Calculated properties

Q: What does r²SCAN give for CsCuS₂ (Cmcm, #63)?
A: The unit cell volume (16 atoms) is 564.7 Å³.

Q: What does MACE-MPA-0 (machine-learned potential) give for Re₆IrCo (P4/mmm, #123)?
A: The cell volume (8 atoms) is 115.0 Å³.

Q: What does r2SCAN+U give for Rb₂NaTi₃F₁₂ (P2₁/m, #11)?
A: The unit-cell volume is 560.2 Å³, the number of formula units Z is 2 and the volume per atom is 15.56 Å³.

Q: What does HSE06+D3 give for ZnSnSb2 (I-42d)?
A: The unit cell volume is 481.9 Å³ and the number of atoms in the cell is 16.

Q: What does r2SCAN+rVV10 give for manganese dioxide (I4/m, #87)?
A: The cell volume V is 265.0 Å³ and the number of formula units Z is 8.

Task: estimate the PET-OMAD-S (machine-learned potential) result for Ag3Pd (Pm-3m).
Answer: cell volume 64.12 Å³ and number of atoms in the cell 4

Q: What does mBEEF give for lead scandium niobate (P4/mmm, #123)?
A: The unit-cell volume is 135.6 Å³ and the number of atoms in the cell is 10.

Q: What does AM05 give for Ti2MoAu (P4/mmm)?
A: The conventional cell volume is 63.18 Å³ and the number of atoms in the cell is 4.

Task: estimate the r²SCAN result for CsRb₂AcF₆ (C2/m, #12).
Answer: cell volume (Z = 2) 505.4 Å³

Task: estimate the r2SCAN+U+rVV10 result for Li₂Ni₅O₆ (P3̄m1, #164).
Answer: unit cell volume (26 atoms) 228.0 Å³ and volume per atom 8.770 Å³

Task: estimate the r2SCAN+rVV10 result for FePS (P2₁/c, #14).
Answer: conventional cell volume (12 atoms) 155.0 Å³

Task: estimate the GGA-PBEsol result for RhAgCu₄ (F4̄3m, #216).
Answer: unit cell volume (24 atoms) 302.5 Å³ and volume per atom 12.60 Å³

Q: What does r²SCAN give for Ti₂Pd₈As (Immm, #71)?
A: The unit cell volume (Z = 2) is 338.6 Å³.

Q: What does MACE-MPA-0+D3(BJ) (machine-learned potential) give for LiNbO3 (Pna21)?
A: The cell volume (20 atoms) is 215.4 Å³.

Task: estimate the optB86b-vdW result for Au2TiAl (P4/mmm).
Answer: unit cell volume (Z = 1) 65.93 Å³ and volume per atom 16.48 Å³

Task: estimate the SevenNet-l3i5 (machine-learned potential) result for dicobalt arsenide (I4/mmm, #139).
Answer: cell volume V 79.56 Å³ and number of atoms in the cell 6

Task: estimate the PET-MAD-S 1.6 (machine-learned potential) result for ZnHg₃Se₄ (Amm2, #38).
Answer: unit-cell volume (16 atoms) 469.9 Å³

Task: estimate the r2SCAN+rVV10 result for ruthenium tetraphosphide (C2/c, #15).
Answer: unit cell volume 618.8 Å³ and number of atoms in the cell 40

Task: estimate the SOGGA result for YCuW₂O₈ (P1̄, #2).
Answer: cell volume V (Z = 1) 152.4 Å³

Task: estimate the PET-OMat-S (machine-learned potential) result for Ni2CuAl (Pmmm).
Answer: cell volume V 46.26 Å³ and number of atoms in the cell 4

Q: What does GGA-PBEsol give for LuScSi₂O₇ (C2, #5)?
A: The unit cell volume is 262.4 Å³, the number of atoms in the cell is 22 and the volume per atom is 11.93 Å³.

Task: estimate the r²SCAN result for Ba₂ZrTaS₆ (R3̄m, #166).
Answer: unit cell volume (hexagonal axes, Z = 6) 1473 Å³ and volume per atom 24.55 Å³

Task: estimate the r²SCAN result for RbAlH₂ (Pnma, #62).
Answer: volume of the unit cell 336.3 Å³ and number of formula units Z 4

Q: What does r2SCAN+rVV10 give for CsKSr₂Cl₆ (Immm, #71)?
A: The unit-cell volume (40 atoms) is 1336 Å³ and the volume per atom is 33.39 Å³.